hexagonal tungsten disilicide in P6_422 by PBE => unit-cell volume 122.5 Å³, number of formula units Z 3
Hf2ZrRu3Ge2Si in Amm2 by PBEsol => unit cell volume (Z = 2) 283.0 Å³
monoclinic hafnium dioxide by PET-OMat-S (machine-learned potential) => conventional cell volume 140.1 Å³, number of atoms in the cell 12
2H-cuprous ferrite in P6_3/mmc by r²SCAN => unit-cell volume 90.56 Å³, number of atoms in the cell 8, volume per atom 11.32 Å³
Ba3Sm4O9 in R3 by r2SCANh => volume of the conventional unit cell (hexagonal axes, 48 atoms) 869.3 Å³, volume per atom 18.11 Å³
Sr2BiFeS5 in Pnma by r2SCAN+rVV10 => cell volume 869.4 Å³, number of formula units Z 4
SnGaPt4 in P4/mmm by WC => conventional cell volume (6 atoms) 107.0 Å³, volume per atom 17.83 Å³
BaSrPt2Sn6 in Amm2 by PBEsol => conventional cell volume (20 atoms) 522.3 Å³